Simulation summary

* C5H2F4N2 [P2_1/c]: r²SCAN+rVV10 formation energy per atom -0.7 eV/atom
* Hf2ZrGe [Cmcm]: r2SCAN meta-GGA mean Hf Bader volume 20.3 Å^3, mean Zr Bader volume 18.3 Å^3, mean Ge Bader volume 24.0 Å^3
* Ba2MgB6O12 [R-3], O interstitial (O_i): r²SCAN with HSE06 band edges (remark: further charges may be stable) number of unpaired electrons in the +2 charge state 0.00, number of unpaired electrons in the +1 charge state 1, number of unpaired electrons in the 0 charge state 0.00, number of unpaired electrons in the -2 charge state 0.00
* Ta3CP [Cmcm]: r2SCAN meta-GGA Drude plasma energy ħΩ_p 5.01 eV, RMS Fermi velocity 5.33 ×10⁵ m/s, ρ0 × λ 11.2 ×10⁻¹⁶ Ω m², lowest Drude plasma frequency 3.95 eV, maximum Drude plasma frequency 6.26 eV, ρλ product along the best axis 8.16 ×10⁻¹⁶ Ω m²